HSE06 + SOC gives electrons in the conduction band of pyrochlore Ti₂Lu₂O₇ a largest ratio of power factor to scattering time at 300 K with a thermopower of at least 100 μV/K in magnitude of 6.9 ×10¹⁰ W/(m K² s).
r²SCAN + SOC gives electrons in the conduction band of Ga₄InAgTe₈ [C2] (remark: The undoped crystal's own electrons and holes change the coefficient by 10 μV/K or more up to 10¹⁸ per cm³ at 600 K and up to 10¹⁹ at 900 K, and the second set's often at heavier doping and lower temperature too. Those values hang on the gap, and on giving electrons and holes the same relaxation time. r2SCAN usually makes a gap too narrow. HSE06 gives these bands a gap of 0.75 eV) a maximum PF/τ at 300 K of 3.4 ×10¹⁰ W/(m K² s), a maximum PF/τ at 600 K of 9.7 ×10¹⁰ W/(m K² s) and a maximum PF/τ at 900 K of 17 ×10¹⁰ W/(m K² s).
r²SCAN + SOC gives electrons in the conduction band of SnMgBi₂O₆ [R3] a maximum PF/τ at 300 K of 10 ×10¹⁰ W/(m K² s), a maximum PF/τ at 600 K of 24 ×10¹⁰ W/(m K² s) and a maximum PF/τ at 900 K of 32 ×10¹⁰ W/(m K² s).
r²SCAN + SOC predicts that holes in SrGe2O5 [P-1] has a maximum PF/τ at 300 K of 14 ×10¹⁰ W/(m K² s), a maximum PF/τ at 600 K of 20 ×10¹⁰ W/(m K² s) and a maximum PF/τ at 900 K of 21 ×10¹⁰ W/(m K² s).
r²SCAN + SOC predicts that electrons in the conduction band of W₂ScCuO₈ [P-1] (remark: The undoped crystal's own electrons and holes change the coefficient by 10 μV/K or more up to 10¹⁹ per cm³ at 900 K, and the second set's often at heavier doping and lower temperature too. Those values hang on the gap, and on giving electrons and holes the same relaxation time. r2SCAN usually makes a gap too narrow. HSE06 gives these bands a gap of 2.08 eV) has a maximum PF/τ at 300 K of 14 ×10¹⁰ W/(m K² s), a maximum PF/τ at 600 K of 26 ×10¹⁰ W/(m K² s) and a maximum PF/τ at 900 K of 29 ×10¹⁰ W/(m K² s).
r²SCAN + SOC predicts that holes in Mg2Pb [Fm-3m] (remark: The undoped crystal's own electrons and holes change the coefficient by 10 μV/K or more up to 10²⁰ per cm³ at 300 K, up to 10²⁰ at 600 K and up to 10²⁰ at 900 K, and the second set's often at heavier doping and lower temperature too. Those values, of which some even have their sign reversed, hang on the overlap, and on giving electrons and holes the same relaxation time. r2SCAN can close a real gap. HSE06 gives these bands no gap) has a maximum PF/τ at 300 K of 2.7 ×10¹⁰ W/(m K² s), a maximum PF/τ at 600 K of 11 ×10¹⁰ W/(m K² s) and a maximum PF/τ at 900 K of 24 ×10¹⁰ W/(m K² s).
HSE06 + SOC gives electrons in the conduction band of Hf₂TeS₆ [C2/m] a maximum PF/τ at 300 K of 8.2 ×10¹⁰ W/(m K² s), a maximum PF/τ at 600 K of 20 ×10¹⁰ W/(m K² s) and a maximum PF/τ at 900 K of 37 ×10¹⁰ W/(m K² s).
HSE06 + SOC predicts that p-type transport in CuY₃O₆ [P-1] has a maximum PF/τ at 300 K of 24 ×10¹⁰ W/(m K² s), a maximum PF/τ at 600 K of 37 ×10¹⁰ W/(m K² s) and a maximum PF/τ at 900 K of 47 ×10¹⁰ W/(m K² s).
HSE06 + SOC predicts that electrons in the conduction band of beta-MoSi₂ [P6₂22] has a maximum PF/τ at 300 K of 7.8 ×10¹⁰ W/(m K² s), a maximum PF/τ at 600 K of 19 ×10¹⁰ W/(m K² s) and a maximum PF/τ at 900 K of 38 ×10¹⁰ W/(m K² s).
r²SCAN + SOC predicts that electrons in the conduction band of LiRbBr₂ [Cmcm] has a maximum PF/τ at 300 K of 2.6 ×10¹⁰ W/(m K² s), a maximum PF/τ at 600 K of 7.1 ×10¹⁰ W/(m K² s) and a maximum PF/τ at 900 K of 13 ×10¹⁰ W/(m K² s).
r²SCAN + SOC predicts that electrons in chalcopyrite ZnSnP2 [I-42d] has a largest ratio of power factor to scattering time at 300 K with a thermopower of at least 100 μV/K in magnitude of 15 ×10¹⁰ W/(m K² s).
HSE06 + SOC predicts that p-type transport in CuBiSF₂ [Cmcm] has a maximum PF/τ at 300 K of 8.7 ×10¹⁰ W/(m K² s), a maximum PF/τ at 600 K of 25 ×10¹⁰ W/(m K² s) and a maximum PF/τ at 900 K of 38 ×10¹⁰ W/(m K² s).
r²SCAN + SOC gives p-type transport in Ga₂SeS₂ [Imm2] (remark: The undoped crystal's own electrons and holes change the coefficient by 10 μV/K or more up to 10¹⁸ per cm³ at 900 K, and the second set's often at heavier doping and lower temperature too. Those values hang on the gap, and on giving electrons and holes the same relaxation time. r2SCAN usually makes a gap too narrow. HSE06 gives these bands a gap of 1.66 eV) a maximum PF/τ at 300 K of 11 ×10¹⁰ W/(m K² s), a maximum PF/τ at 600 K of 32 ×10¹⁰ W/(m K² s) and a maximum PF/τ at 900 K of 47 ×10¹⁰ W/(m K² s).
HSE06 + SOC predicts that electrons in the conduction band of Cu₃AsS₄ [P-43m] has a maximum PF/τ at 300 K of 1.2 ×10¹⁰ W/(m K² s), a maximum PF/τ at 600 K of 2.1 ×10¹⁰ W/(m K² s) and a maximum PF/τ at 900 K of 4.9 ×10¹⁰ W/(m K² s).
HSE06 predicts that p-type transport in SmCsS₂ [R-3m] has a largest ratio of power factor to scattering time at 300 K with a thermopower of at least 100 μV/K in magnitude of 11 ×10¹⁰ W/(m K² s).
r²SCAN + SOC gives holes in TmMoO4Cl [C2/m] a maximum PF/τ at 300 K of 27 ×10¹⁰ W/(m K² s), a maximum PF/τ at 600 K of 36 ×10¹⁰ W/(m K² s) and a maximum PF/τ at 900 K of 41 ×10¹⁰ W/(m K² s).
r²SCAN + SOC gives p-type transport in TiAg₂BaSe₃S [P1] (remark: The undoped crystal's own electrons and holes change the coefficient by 10 μV/K or more up to 10¹⁸ per cm³ at 900 K, and the second set's often at heavier doping and lower temperature too. Those values hang on the gap, and on giving electrons and holes the same relaxation time. r2SCAN usually makes a gap too narrow. HSE06 gives these bands a gap of 1.33 eV) a maximum PF/τ at 300 K of 2.9 ×10¹⁰ W/(m K² s), a maximum PF/τ at 600 K of 7.8 ×10¹⁰ W/(m K² s) and a maximum PF/τ at 900 K of 14 ×10¹⁰ W/(m K² s).
HSE06 + SOC predicts that p-type transport in ScAgSrTe₃ [P2₁/m] has a largest ratio of power factor to scattering time at 300 K with a thermopower of at least 100 μV/K in magnitude of 3.2 ×10¹⁰ W/(m K² s) and a largest ratio of power factor to scattering time at 600 K with a thermopower of at least 100 μV/K in magnitude of 12 ×10¹⁰ W/(m K² s).
HSE06 + SOC predicts that p-type transport in SnLi₂TeO₆ [Pnn2] has a maximum PF/τ at 300 K of 9.4 ×10¹⁰ W/(m K² s), a maximum PF/τ at 600 K of 19 ×10¹⁰ W/(m K² s) and a maximum PF/τ at 900 K of 21 ×10¹⁰ W/(m K² s).
HSE06 + SOC gives electrons in TeO2 [Fdd2] a largest ratio of power factor to scattering time at 300 K with a thermopower of at least 100 μV/K in magnitude of 3.3 ×10¹⁰ W/(m K² s) and a largest ratio of power factor to scattering time at 600 K with a thermopower of at least 100 μV/K in magnitude of 20 ×10¹⁰ W/(m K² s).
r²SCAN + SOC gives electrons in the conduction band of RhSbP [P2₁/c] (remark: The undoped crystal's own electrons and holes change the coefficient by 10 μV/K or more up to 10¹⁹ per cm³ at 600 K and up to 10²⁰ at 900 K, and the second set's often at heavier doping and lower temperature too. Those values, of which some even have their sign reversed, hang on the gap, and on giving electrons and holes the same relaxation time. r2SCAN usually makes a gap too narrow. HSE06 gives these bands a gap of 0.71 eV) a maximum PF/τ at 300 K of 25 ×10¹⁰ W/(m K² s), a maximum PF/τ at 600 K of 65 ×10¹⁰ W/(m K² s) and a maximum PF/τ at 900 K of 93 ×10¹⁰ W/(m K² s).
r²SCAN + SOC gives electrons in BaCa2Ti2H14 [I4/mmm] a maximum PF/τ at 300 K of 4.0 ×10¹⁰ W/(m K² s), a maximum PF/τ at 600 K of 9.6 ×10¹⁰ W/(m K² s) and a maximum PF/τ at 900 K of 14 ×10¹⁰ W/(m K² s).
HSE06 + SOC gives electrons in 21R-SiC [R3m] a largest ratio of power factor to scattering time at 900 K with a thermopower of at least 100 μV/K in magnitude of 39 ×10¹⁰ W/(m K² s).
r²SCAN + SOC predicts that p-type transport in BeCaB₂O₅ [P2₁/c] (remark: The holes are so heavy that they may hop rather than move in bands, which the calculation assumes) has a maximum PF/τ at 300 K of 9.8 ×10¹⁰ W/(m K² s) and a maximum PF/τ at 600 K of 13 ×10¹⁰ W/(m K² s).